crystal  space group  method  result
CH4LaNaO7P2  P21/c, #14  r2SCAN+rVV10  electron density of states mass 16 m_e; effective density of conduction states at 300 K 1.6e+21 per cm³; distance to the next conduction band 0.00 eV; hole mass 12 m_e; hole density of states mass 9.8 m_e; effective density of valence states at 300 K 7.7e+20 per cm³
C8H12N2O6  P21/c, #14  r2SCAN+rVV10  electron density of states mass 11 m_e; effective density of conduction states at 300 K 8.9e+20 per cm³; distance to the next conduction band 0.00 eV; hole density of states mass 27 m_e; effective density of valence states at 300 K 3.5e+21 per cm³; distance to the next valence band 0.00 eV